Simulation summary

At the r2SCAN+rVV10 level, NaCl-type strontium telluride shows an aggregate shear modulus of 23.3 GPa, an isotropic Young's modulus of 57.8 GPa, a Poisson's ratio of a randomly oriented polycrystal of 0.238, an elastic stiffness c11 of 89.0 GPa, an elastic stiffness c12 of 10.6 GPa and an elastic stiffness c13 of 10.6 GPa.

According to r2SCAN+rVV10, perovskite neodymium scandate has an aggregate shear modulus of 89.8 GPa, an isotropic Young's modulus of 231 GPa, a Poisson's ratio of a randomly oriented polycrystal of 0.284, an elastic stiffness c11 of 291 GPa, an elastic stiffness c12 of 118 GPa and an elastic stiffness c13 of 136 GPa.

At the revPBE level, cubic potassium niobate shows an aggregate shear modulus of 110 GPa, an isotropic Young's modulus of 270 GPa, a Poisson's ratio of a randomly oriented polycrystal of 0.228, an elastic stiffness c11 of 357 GPa, an elastic stiffness c12 of 70.1 GPa and an elastic stiffness c13 of 70.1 GPa. Measurements on KNbO3 (Pm-3m) find a C11 of 255 GPa (cubic perovskite) and a C12 of 80 GPa (cubic, high-temperature cubic phase).

At the rVV10 level, Bi2MnTe4 [R-3m] shows an aggregate shear modulus of 17.8 GPa, an isotropic Young's modulus of 45.6 GPa, a Poisson's ratio of a randomly oriented polycrystal of 0.284, an elastic stiffness c11 of 63.4 GPa, an elastic stiffness c12 of 24.9 GPa and an elastic stiffness c13 of 25.0 GPa.